Computed values

formula	symmetry	case	theory	result
Cs2PaUS6	Fm-3m	-	r2SCAN+rVV10	distance between the nearest uranium and sulfur atoms 2.61 Å; distance between the nearest protactinium and sulfur atoms 2.63 Å; distance between the nearest cesium and sulfur atoms 3.71 Å
monoclinic HfZrO4(001) [ferroelectric hafnia (100)] covered by GeAsSe(001)	-	-	r2SCAN+rVV10	work of separation W_sep 0.491 J/m2; minimum interfacial distance 2.94 Å; interfacial dipole shift -0.872 eV
CaCrP4O12	C2/c	-	r2SCAN+U	formation energy per atom -2.57 eV per atom
ordered Hf0.25Zr0.75Sb	P3m1	-	DFT (r2SCAN)	mean Hf Bader volume 16.2 Å³; mean Zr Bader volume 16.3 Å³; mean Sb Bader volume 33.3 Å³
CsPd(SO4)2	P-1	-	DFT (r2SCAN)	effective mass of electrons 5.10 mₑ
Sc2FeIr9 intermetallic	P4/mmm	-	DFT (r2SCAN)	3d orbital population per Sc atom (occupied states) 2.0; band center ε_3d − E_F of occupied Sc states -2.82 eV; 3d orbital population per Fe atom (occupied states) 6.5; band center ε_3d − E_F of occupied Fe states -3.59 eV; 5d orbital population per Ir atom (occupied states) 7.9; band center ε_5d − E_F of occupied Ir states -3.13 eV
WNiPd4 intermetallic	C2/c	-	DFT (r2SCAN)	W-site V_zz 8.18 ×10²¹ V/m²; W quadrupolar asymmetry parameter η_Q 0.34; Ni-site V_zz 4.05 ×10²¹ V/m²; Ni quadrupolar asymmetry parameter η_Q 0.18; Ni NQCC (absolute value) 15.9 MHz; highest nuclear quadrupole resonance frequency of nickel 7.97 MHz
ZrMnSb	P4/nmm	-	N12	formation energy per atom -0.54 eV per atom
yttrium zirconium tantalum oxide YZrTaO6	P-31c	-	SevenNet-l3i5 (machine-learned potential)	second-order elastic constant C44 73.84 GPa; Poisson's ratio from the Hill-averaged bulk and shear moduli 0.293; polycrystalline P-wave velocity 6.189 km s⁻¹; isotropic aggregate V_S 3.347 km s⁻¹; θ_D from the mean sound velocity 465.7 K
half-Heusler ErPtSb	-	-	DFT (r2SCAN)	mean Er Bader volume 15.8 Å³; mean Pt Bader volume 26.0 Å³; mean Sb Bader volume 27.8 Å³
neodymium palladium antimonide NdPdSb	P6_3/mmc	-	DFT (r2SCAN)	wavelength of the reflectance dip 480 nm; reflectance at the dip minimum 37 %
ordered Si0.5Ge0.5O2	P222_1	superlattice with a 4 + 4 repeat	MS0	effective mass of electrons 0.80 mₑ